DFT results

| Formula | Symmetry | Case | Method | Remark | Result |
|---|---|---|---|---|---|
| BiMgVO5 | P21/c | - | r2SCAN | - | mean Bader charge (Bi) 1.98 e; mean Bader charge (Mg) 1.77 e; mean Bader charge (V) 2.26 e; mean Bader charge (O) -1.20 e |
| TaSbSe4 | C2/m | 121Sb Mössbauer spectrum | r2SCAN+rVV10 | - | isomer shift against InSb (Sb) -5.76 mm/s; quadrupole coupling (Sb) -2.39 mm/s; field gradient Vzz (Sb) 5.46 ×10²¹ V/m²; field gradient's asymmetry (Sb) 0.17 |
| Tm5Re2O12 | C2/m | - | PBEsol+U | without LO-TO splitting | highest zone-center phonon 849 cm⁻¹ |
| ScSnTaO6 | P42nm | - | r2SCAN | - | shear modulus 102 GPa; Young's modulus 263 GPa; Poisson ratio 0.29; density 6.80 g/cm³; hydrostatic bulk modulus 209 GPa; universal anisotropy index 1.5 |